According to r2SCAN + SOC, lithium orthotellurate (Li6TeO6) (space group R-3, #148) has a spin splitting of the valence band of 0.00 meV, a spin-splitting coefficient α_VB of 0.00 eV Å, a spin-orbit-induced spin splitting in the conduction band of 0.00 meV and a CB spin-splitting coefficient α of 0.00 eV Å. At the r2SCAN + SOC level, Cd2At3Br (space group Pmm2) shows a spin splitting of the valence band of 0.00 meV, a spin-splitting coefficient α_VB of 0.13 eV Å, a spin-orbit-induced spin splitting in the conduction band of 19 meV and a CB spin-splitting coefficient α of 0.64 eV Å. According to r2SCAN + SOC, MoO3 (space group Pc) has a spin splitting of the valence band of 0.00 meV, a spin-orbit-induced spin splitting in the conduction band of 0.00 meV and a CB spin-splitting coefficient α of 0.09 eV Å. According to r2SCAN + SOC, C12H8FeN4S2 (space group C2/c, #15) has a spin splitting of the valence band of 0.00 meV, a spin-splitting coefficient α_VB of 0.00 eV Å, a spin-orbit-induced spin splitting in the conduction band of 0.00 meV and a CB spin-splitting coefficient α of 0.00 eV Å. According to r2SCAN + SOC, C10H8Br2CdI2N2 (space group P21/c, #14) has a spin splitting of the valence band of 0.00 meV, a spin-splitting coefficient α_VB of 0.00 eV Å, a spin-orbit-induced spin splitting in the conduction band of 0.00 meV and a CB spin-splitting coefficient α of 0.00 eV Å. According to r2SCAN + SOC, PdB2O4 (space group I-42d) has a spin splitting of the valence band of 1 meV and a spin-orbit-induced spin splitting in the conduction band of 0.00 meV. At the r2SCAN + SOC level, lanthanum magnesium pentaborate (LaMgB5O10) (space group P21/c, #14) shows a spin splitting of the valence band of 0.00 meV, a spin-splitting coefficient α_VB of 0.00 eV Å, a spin-orbit-induced spin splitting in the conduction band of 0.00 meV and a CB spin-splitting coefficient α of 0.00 eV Å. According to r2SCAN + SOC, InI2F (space group Immm, #71) has a spin splitting of the valence band of 0.00 meV, a spin-splitting coefficient α_VB of 0.00 eV Å, a spin-orbit-induced spin splitting in the conduction band of 0.00 meV and a CB spin-splitting coefficient α of 0.00 eV Å. At the r2SCAN + SOC level, LaInS3 (space group P21/m, #11) shows a spin splitting of the valence band of 0.00 meV, a spin-splitting coefficient α_VB of 0.00 eV Å, a spin-orbit-induced spin splitting in the conduction band of 0.00 meV and a CB spin-splitting coefficient α of 0.00 eV Å. At the r2SCAN + SOC level, HfZr2S6 (space group C2/m, #12) shows a spin splitting of the valence band of 0.00 meV, a spin-splitting coefficient α_VB of 0.00 eV Å, a spin-orbit-induced spin splitting in the conduction band of 0.00 meV and a CB spin-splitting coefficient α of 0.00 eV Å. At the r2SCAN + SOC level, NaYSi2O6 (space group P21/c, #14) shows a spin splitting of the valence band of 0.00 meV, a spin-splitting coefficient α_VB of 0.00 eV Å, a spin-orbit-induced spin splitting in the conduction band of 0.00 meV and a CB spin-splitting coefficient α of 0.00 eV Å. At the r2SCAN + SOC level, C24H30Cl2N2O6 (space group P-1, #2) shows a spin splitting of the valence band of 0.00 meV, a spin-splitting coefficient α_VB of 0.00 eV Å, a spin-orbit-induced spin splitting in the conduction band of 0.00 meV and a CB spin-splitting coefficient α of 0.00 eV Å. At the r2SCAN + SOC level, tetragonal double perovskite Sr2CdWO6 (space group I4/m, #87) shows a spin splitting of the valence band of 0.00 meV, a spin-splitting coefficient α_VB of 0.00 eV Å, a spin-orbit-induced spin splitting in the conduction band of 0.00 meV and a CB spin-splitting coefficient α of 0.00 eV Å. According to r2SCAN + SOC, K2TlF3 (space group C2/m, #12) has a spin splitting of the valence band of 0.00 meV, a spin-splitting coefficient α_VB of 0.00 eV Å, a spin-orbit-induced spin splitting in the conduction band of 0.00 meV and a CB spin-splitting coefficient α of 0.00 eV Å. According to r2SCAN + SOC, CaLaAgF6 (space group P3, #143) has a spin splitting of the valence band of 0.00 meV and a spin-orbit-induced spin splitting in the conduction band of 0.00 meV. According to r2SCAN + SOC, C9H16O3 (space group P21, #4) has a spin splitting of the valence band of 3 meV and a spin-orbit-induced spin splitting in the conduction band of 0.00 meV. According to r2SCAN + SOC, Rb2BaHg2Se4 (space group C2/m, #12) has a spin splitting of the valence band of 0.00 meV, a spin-splitting coefficient α_VB of 0.00 eV Å, a spin-orbit-induced spin splitting in the conduction band of 0.00 meV and a CB spin-splitting coefficient α of 0.00 eV Å. At the r2SCAN + SOC level, BaSr2TeO6 (space group P21/c, #14) shows a spin splitting of the valence band of 0.00 meV, a spin-splitting coefficient α_VB of 0.00 eV Å, a spin-orbit-induced spin splitting in the conduction band of 0.00 meV and a CB spin-splitting coefficient α of 0.00 eV Å. According to r2SCAN + SOC, KLaMgS3 (space group Pnma, #62) has a spin splitting of the valence band of 0.00 meV, a spin-splitting coefficient α_VB of 0.00 eV Å, a spin-orbit-induced spin splitting in the conduction band of 0.00 meV and a CB spin-splitting coefficient α of 0.00 eV Å. According to r2SCAN + SOC, KSb(SO4)2 (space group P21/c, #14) has a spin splitting of the valence band of 0.00 meV, a spin-splitting coefficient α_VB of 0.00 eV Å, a spin-orbit-induced spin splitting in the conduction band of 0.00 meV and a CB spin-splitting coefficient α of 0.00 eV Å. At the r2SCAN + SOC level, Ca2Bi (space group I4/mmm, #139) shows a spin splitting of the valence band of 0.00 meV, a spin-splitting coefficient α_VB of 0.00 eV Å, a spin-orbit-induced spin splitting in the conduction band of 0.00 meV and a CB spin-splitting coefficient α of 0.00 eV Å. According to r2SCAN + SOC, RbK2H3 (space group P-3m1, #164) has a spin splitting of the valence band of 0.00 meV, a spin-splitting coefficient α_VB of 0.00 eV Å, a spin-orbit-induced spin splitting in the conduction band of 0.00 meV and a CB spin-splitting coefficient α of 0.00 eV Å. At the r2SCAN + SOC level, C18H10Cl2N2O (space group P-1, #2) shows a spin splitting of the valence band of 0.00 meV, a spin-splitting coefficient α_VB of 0.00 eV Å, a spin-orbit-induced spin splitting in the conduction band of 0.00 meV and a CB spin-splitting coefficient α of 0.00 eV Å. According to r2SCAN + SOC, RbAgTc2O8 (space group C2/m, #12) has a spin splitting of the valence band of 0.00 meV, a spin-splitting coefficient α_VB of 0.00 eV Å, a spin-orbit-induced spin splitting in the conduction band of 0.00 meV and a CB spin-splitting coefficient α of 0.00 eV Å.